[r²SCAN] YMnPdSi₂ [No. 119]: partial DOS of Y 4d states at EF per eV and Y atom = 0.33, partial DOS of Mn 3d states at EF per eV and Mn atom = 0.47, partial DOS of Pd 4d states at EF per eV and Pd atom = 0.19, partial DOS of Si 3p states at EF per eV and Si atom = 0.21
[r2SCAN+rVV10] monoclinic Cr₅Te₈: partial DOS of Cr 3d states at EF per eV and Cr atom = 0.21, partial DOS of Te 5s states at EF per eV and Te atom = 0.011, partial DOS of Te 5p states at EF per eV and Te atom = 0.31
[r2SCAN+rVV10] Ta7Se12 [C2/m]: partial DOS of Ta 5d states at EF per eV and Ta atom = 0.78, partial DOS of Se 4p states at EF per eV and Se atom = 0.12
[r2SCAN+U] Sr₂NiAsO₆ [No. 225]: partial DOS of Sr 4d states at EF per eV and Sr atom = 0.082, partial DOS of Ni 3d states at EF per eV and Ni atom = 1.04, partial DOS of As 4s states at EF per eV and As atom = 0.00, partial DOS of As 4p states at EF per eV and As atom = 0.007, partial DOS of O 2p states at EF per eV and O atom = 0.97
[r²SCAN] ZrAu₅ [No. 12]: partial DOS of Zr 4d states at EF per eV and Zr atom = 1.17, partial DOS of Au 5d states at EF per eV and Au atom = 0.10
[r²SCAN] Sc₂Mn₄Ni₃C₃ [No. 15]: partial DOS of Sc 3d states at EF per eV and Sc atom = 0.27, partial DOS of Mn 3d states at EF per eV and Mn atom = 0.55, partial DOS of Ni 3d states at EF per eV and Ni atom = 0.51, partial DOS of C 2p states at EF per eV and C atom = 0.13
[r2SCAN+U] Cu₄MgGa₂Al₂O₄(AsO₄)₄ [No. 1]: partial DOS of Cu 3d states at EF per eV and Cu atom = 1.86, partial DOS of Ga 4s states at EF per eV and Ga atom = 0.002, partial DOS of Ga 4p states at EF per eV and Ga atom = 0.009, partial DOS of Al 3p states at EF per eV and Al atom = 0.011, partial DOS of As 4s states at EF per eV and As atom = 0.013, partial DOS of As 4p states at EF per eV and As atom = 0.025
[r2SCAN+rVV10] SrCaPdAl [No. 160]: partial DOS of Sr 4d states at EF per eV and Sr atom = 0.65, partial DOS of Ca 3d states at EF per eV and Ca atom = 0.46, partial DOS of Pd 4d states at EF per eV and Pd atom = 0.19, partial DOS of Al 3p states at EF per eV and Al atom = 0.99